Simulation summary

| formula | space group | theory | result |
|---|---|---|---|
| ReS₄W | Cm | PBE+D3(BJ) | volume of the conventional unit cell (Z = 2) 206.4 Å³ |
| Li₃Mn₂Sn₂ | P4mm | r²SCAN | volume of the unit cell 275.2 Å³; number of formula units Z 2 |
| Ni₁₅Sb₄Y | P4/m | r²SCAN | unit cell volume (20 atoms) 256.6 Å³; volume per atom 12.83 Å³ |
| Na2Fe3F8 | C2/m | r2SCAN+U | cell volume V 352.6 Å³; number of formula units Z 2 |